Simulation summary

Formula; Symmetry; Functional; Unit cell volume [Å³]; Number of formula units Z; Volume per atom [Å³]
In4SbAs3; #215; r²SCAN+rVV10; 237.8; 1; 29.72